Computed values

We ran DFT (PBE) on NiFe$_{2}$Co$_{3}$P$_{4}$ (Pmm2) and found that its unit-cell volume is 116.8 Å³ and its number of atoms in the cell is 10. We ran DFT (r2SCAN) on In$_{3}$BAsSb$_{3}$ (R3m) and found that its unit-cell volume (hexagonal axes, 24 atoms) is 701.9 Å³. When cobalt trifluoride (Imma) is calculated with r²SCAN+U, the unit-cell volume is 200.5 Å³ and the number of formula units Z is 4. We ran DFT (r2SCAN) on Ca2Fe3As4 (P2/c) and found that its unit-cell volume is 344.3 Å³ and its number of formula units Z is 2. When cesium auride (P$\bar{4}$3n) is calculated with DFT (r2SCAN), the unit-cell volume is 2585 Å³ and the number of formula units Z is 32. We ran r²SCAN+U on sodium manganese trichloride (I$\bar{4}$) and found that its unit-cell volume (Z = 8) is 1116 Å³. We ran PET-OMat-S (machine-learned potential) on tetragonal WSi2 (I4/mmm) and found that its unit-cell volume (Z = 2) is 82.06 Å³. When V$_{3}$Ga$_{2}$S$_{6}$ (R32) is calculated with rev-vdW-DF2, the unit-cell volume (hexagonal axes) is 601.9 Å³ and the number of atoms in the cell is 33. We ran PBE+U on vanadium monoxide (R$\bar{3}$m) and found that its unit-cell volume (hexagonal axes, Z = 15) is 312.9 Å³. When Sn$_{3}$TiO$_{8}$ (P2) is calculated with r²SCAN+rVV10, the unit-cell volume (Z = 1) is 136.4 Å³. We ran PET-OMat-S (machine-learned potential) on Al$_{5}$GaPSb$_{2}$As$_{3}$ (Pm) and found that its unit-cell volume is 302.0 Å³ and its number of atoms in the cell is 12. We ran DFT (r2SCAN) on Mg₂Pb₂SbPAs₂ (P1) and found that its unit-cell volume (16 atoms) is 480.4 Å³. When SnHfO$_{4}$ (P2$_{1}$/c) is calculated with SevenNet-l3i5+D3(BJ) (machine-learned potential), the unit-cell volume is 150.0 Å³, the number of atoms in the cell is 12 and the volume per atom is 12.50 Å³. We ran DFT (PBEsol) on ordered Mg$_{0.5}$Zn$_{0.5}$Se$_{0.5}$Te$_{0.5}$ (R3m) and found that its unit-cell volume (hexagonal axes, 12 atoms) is 326.8 Å³. When tantalum monoxide (Pm$\bar{3}$m) is calculated with DFT (PBE), the unit-cell volume is 75.84 Å³ and the number of formula units Z is 3. When Pt$_{6}$GeGaSi (P$\bar{6}$) is calculated with DFT (PBEsol), the unit-cell volume is 133.7 Å³ and the number of atoms in the cell is 9. We ran DFT (r2SCAN) on potassium lutetium tetrafluoride (P2$_{1}$/m) and found that its unit-cell volume (Z = 2) is 162.1 Å³. When MoW$_{2}$S$_{8}$O (Cmmm) is calculated with DFT (PBE), the unit-cell volume (24 atoms) is 643.5 Å³. When NaCsIBr (P4/nmm) is calculated with hybrid DFT (HSE06), the unit-cell volume is 347.4 Å³ and the number of formula units Z is 2. We ran DFT (PBEsol) on BiSc$_{2}$LiO$_{6}$ (R3) and found that its unit-cell volume (hexagonal axes, Z = 3) is 360.7 Å³. When carbon (R$\bar{3}$) is calculated with PET-MAD-S 1.6 (machine-learned potential), the unit-cell volume (hexagonal axes) is 135.4 Å³ and the number of atoms in the cell is 24. We ran MACE-MPA-0 (machine-learned potential) on Ga$_{3}$Al$_{3}$As$_{3}$Bi$_{2}$Sb (Cm) and found that its unit-cell volume is 655.6 Å³ and its number of formula units Z is 2. When Pb$_{6}$S$_{2}$Te$_{3}$Se (Amm2) is calculated with DFT (PBEsol), the unit-cell volume is 724.6 Å³ and the number of atoms in the cell is 24. When nickel metavanadate (C2/m) is calculated with DFT (PBEsol), the unit-cell volume (Z = 2) is 220.5 Å³.